Computed values

KTa(PO₄)₂ (P-3, trigonal); r²SCAN; atomisation energy per atom including spin-orbit effects: 5.82 eV per atom
Ca₂HfO₄ (Pbca, orthorhombic); r²SCAN; atomisation energy per atom including spin-orbit effects: 6.57 eV per atom
Ti3Ir3Al2 (R3m); r²SCAN; atomisation energy per atom including spin-orbit effects: 5.99 eV per atom
K₄W₂O₆S₂·3H₂O (C2/c, monoclinic); r²SCAN; atomisation energy per atom including spin-orbit effects: 4.46 eV per atom